Simulation summary

formula & symmetry & case & theory & result \\
\hline
Heusler HfPd$_{2}$Sn & Fm$\bar{3}$m & -0.8% biaxial strain in the (001) plane & r2SCAN+D3(BJ)+SOC & DOS within ~0.2 eV of E$_{F}$ 0.373 states/eV per atom; mean Fermi velocity ⟨v$_{F}$⟩ 5.508 10⁵ m/s; energy relative to the unstrained structure -0.293 meV atom⁻¹; average of the two in-plane principal stresses (tension taken as positive) 0.253 GPa \\
orthorhombic VO (vanadium monoxide) & Pmmn & - & r2SCAN+U & J$_{s}$ 0.00 T; energy of the lowest non-ferromagnetic order relative to the ferromagnetic state -329 meV per magnetic atom \\
monoclinic YPdCu & C2/m & - & r2SCAN meta-GGA & ε″ (interband, 0.5 eV) 53; ε″ (interband, 0.75 eV) 41; ε″ (interband, 1 eV) 31; ε″ (interband, 1.25 eV) 26; ε″ (interband, 1.5 eV) 20; ε″ (interband, 2 eV) 15 \\
monoclinic LiPO$_{3}$ (lithium metaphosphate) & P2$_{1}$/c & - & HSE06 hybrid DFT & theoretical bandgap energy 7.6 eV \\
monoclinic Sc$_{4}$Pd$_{5}$Pt & C2/m & - & r2SCAN meta-GGA & Sc 3d electron count per atom (filled states) 1.7; Sc 3d-band center vs. E$_{F}$ (occupied states) -2.82 eV; Pd 4d electron count per atom (filled states) 9.3; Pd 4d-band center vs. E$_{F}$ (occupied states) -3.56 eV; Pt 5d electron count per atom (filled states) 9.0; Pt 5d-band center vs. E$_{F}$ (occupied states) -3.81 eV \\
hexagonal Sc$_{6}$OsTe$_{2}$ & P$\bar{6}$2m & - & r2SCAN meta-GGA & unscreened Drude plasma energy 1.76 eV; smallest principal value of unscreened ħω_p 1.56 eV; position of the lowest plasmon resonance 15.34 eV; localised surface plasmon Q factor (−ε$_{1}$/ε$_{2}$) for 633 nm light 0.27; solar absorptivity of the opaque material 48 %; T$_{vis}$ of a 10 nm film 40 % \\
rhombohedral CdInSbTe & R3m & - & r2SCAN+rVV10 & largest eigenvalue of κ$_{lat}$ (r2SCAN, phonon BTE, T = 300 K) 5.42 W m-1 K-1 \\
VSe4 & C2/c & - & HSE06 hybrid DFT & high-frequency dielectric constant 7.89; index of refraction 2.81; n$_{max}$ − n$_{min}$ 0.656; reflectance R (hν < E$_{g}$) 0.226; electronic polarizability α$_{e}$ 20.3 Å³ per formula unit \\
tetragonal Na$_{2}$Fe$_{2}$OS$_{2}$ & I4/mmm & - & r2SCAN meta-GGA & V/N 16 Å³ per atom \\
orthorhombic Sr$_{2}$PtCu$_{2}$ & Immm & - & r2SCAN meta-GGA & Cu NQCC (absolute value) 37.9 MHz; highest nuclear quadrupole resonance frequency of copper 19.0 MHz \\
cubic Cu$_{2}$ZnO$_{4}$ & Fd$\bar{3}$m & (100) slab, half a layer of Zn termination above 2 O & r2SCAN meta-GGA & Δz of surface Zn (positive away from the slab center) -0.80 Å \\
rhombohedral CrSiS$_{3}$ & R$\bar{3}$ & - & r2SCAN+rVV10 & max. atomic-sphere spin moment m$_{s}$ 2.76 μB \\
Bi$_{2}$Te$_{1.467}$Se$_{1.533}$ & R$\bar{3}$m & disordered solid solution & HSE06 hybrid DFT & energy gap to the conduction band edge at the zone-boundary point k = (0, 0, 1.5) 1.00 eV \\
rhombohedral La$_{3}$YO$_{6}$ & R$\bar{3}$ & $\mathrm{Cl_{O}}$, site 18f at 0.03 0.21 0.41, in the growth that favours it most & r2SCAN with HSE06 band edges & formation energy with the Fermi level at midgap -0.27 eV \\
orthorhombic BaZnP$_{14}$ & Pnma & - & r2SCAN shifted to the HSE06 gap & static index of refraction (electronic only) 3.04; high-frequency dielectric constant 9.24; refractive index at 589 nm 3.52; birefringence in the long-wavelength limit 0.161; refractive-index anisotropy at 589 nm 0.216; photon energy hν at the 1 per micron onset of direct absorption 1.95 eV \\
CaCu6Sn6 & Immm & - & r2SCAN meta-GGA & unscreened Drude plasma energy 4.90 eV; smallest principal value of unscreened ħω_p 3.94 eV; position of the lowest plasmon resonance 13.84 eV; localised surface plasmon Q factor (−ε$_{1}$/ε$_{2}$) for 633 nm light 0.53; solar absorptivity of the opaque material 28 %; T$_{vis}$ of a 10 nm film 15 % \\